[r²SCAN] lanthanum yttriate [P21/m, monoclinic], T/K = 600: median mean free path Λ of thermal energy carriers = 25 nm, median velocity of the phonons responsible for heat conduction = 2.9 km s⁻¹, median relaxation time of heat-carrying phonons = 7.8 ps
[r2SCAN+rVV10] Ba1 Bi1 Li1 [P63/mmc, hexagonal], T/K = 300: median mean free path Λ of thermal energy carriers = 33 nm, median velocity of the phonons responsible for heat conduction = 1.5 km s⁻¹, median relaxation time of heat-carrying phonons = 20 ps
[r²SCAN] Ti2Pt2AlSb [I-42d], at 300 K: median mean free path Λ of thermal energy carriers = 160 nm, median velocity of the phonons responsible for heat conduction = 2.5 km s⁻¹, median relaxation time of heat-carrying phonons = 50 ps
[r²SCAN] Ca3 O6 Se1 [R-3, rhombohedral], T/K = 600: median mean free path Λ of thermal energy carriers = 22 nm, median velocity of the phonons responsible for heat conduction = 3.5 km s⁻¹, median relaxation time of heat-carrying phonons = 5.8 ps
[r²SCAN] Cd1 P4 Si2 Zn1 [I-4, tetragonal], T/K = 300: median mean free path Λ of thermal energy carriers = 410 nm, median velocity of the phonons responsible for heat conduction = 3.2 km s⁻¹, median relaxation time of heat-carrying phonons = 94 ps
[r²SCAN] BaLaBS4 [P21/m], at 300 K: median mean free path Λ of thermal energy carriers = 14 nm, median velocity of the phonons responsible for heat conduction = 2.3 km s⁻¹, median relaxation time of heat-carrying phonons = 5.9 ps
[r2SCAN+U] Ag1 F6 Ir1 Ni1 [P-31c, trigonal], T/K = 300: median mean free path Λ of thermal energy carriers = 9.0 nm, median velocity of the phonons responsible for heat conduction = 1.7 km s⁻¹, median relaxation time of heat-carrying phonons = 5.7 ps
[r2SCAN+rVV10] K2 Mg1 Sn1 Te4 [I-42m, tetragonal], T/K = 300: median mean free path Λ of thermal energy carriers = 21 nm, median velocity of the phonons responsible for heat conduction = 1.6 km s⁻¹, median relaxation time of heat-carrying phonons = 12 ps